According to r2SCAN, the Sr-Ga-Bi compound Sr5Ga2Bi (I4/mcm) has a distance to the convex hull of 0.0 meV atom⁻¹, an atomisation energy per atom of 2.74 eV per atom, a density of states at the Fermi energy of 0.37 per eV per atom, a Sommerfeld constant without mass enhancement of 7.04 mJ/(mol K²), a ρ of 4.55 g cm⁻³ and a formation energy with SOC of -0.615 eV per atom. According to r2SCAN, Y2ScRhPd2Sn3 (Amm2) has a distance to the convex hull of 12 meV atom⁻¹, an atomisation energy per atom of 4.92 eV per atom, a density of states at the Fermi energy of 0.38 per eV per atom, a Sommerfeld constant without mass enhancement of 7.92 mJ/(mol K²), a ρ of 7.98 g cm⁻³ and a formation energy with SOC of -0.956 eV per atom.